Calculated properties

Formula  Symmetry  Method  Onset of direct absorption at 1 per μm [eV]  Calculated onset above band gap [eV]  Onset of direct absorption at 10 per μm [eV]  Direct absorption at 589 nm [per μm]  Efficiency of an ideal solar cell 0.5 μm thick by direct absorption [%]
calcium tantalum nitride Ca2TaN3  Cmce  r2SCAN shifted to the HSE06 gap  2.99  0.03  3.92  0.00  4.6
Sc2H2BrCl3  P3m1  r2SCAN+rVV10 shifted to the HSE06 gap  3.93  0.01  4.19  0.00  0.1
lanthanum cobalt platinum oxide La2CoPtO6  R-3  r2SCAN+U shifted to the HSE06 gap  3.64  0.32  3.84  0.00  0.7
Ba2PoO5  C2/c  r2SCAN shifted to the HSE06 gap  2.95  0.22  3.51  0.00  5.0
C18H20N2Se2  P-1  r2SCAN+rVV10 shifted to the HSE06 gap  3.08  0.02  3.52  0.00  3.6
Gd(SH)3  P6_3/m  r2SCAN shifted to the HSE06 gap  3.34  0.34  4.42  0.00  2.1
cesium calcium zinc fluoride Cs4CaZn3F12  R-3m  r2SCAN shifted to the HSE06 gap  8.67  1.01  9.15  0.00  0.0
silver cobalt iridium fluoride AgCoIrF6  P-31c  r2SCAN+U shifted to the HSE06 gap  4.27  0.45  5.22  0.00  0.0
C26H34I2N6Ni  P-1  r2SCAN+rVV10 shifted to the HSE06 gap  3.66  0.10  4.83  0.00  0.3
Rb2KGaCl6  P-3m1  r2SCAN+rVV10 shifted to the HSE06 gap  5.07  0.29  5.82  0.00  0.0
FrMnMo2O8  C2/m  r2SCAN+U shifted to the HSE06 gap  4.25  1.08  4.46  0.00  0.1
potassium protactinium fluoride K2PaF6  P4_2/mnm  r2SCAN shifted to the HSE06 gap  5.08  1.92  5.21  0.00  0.2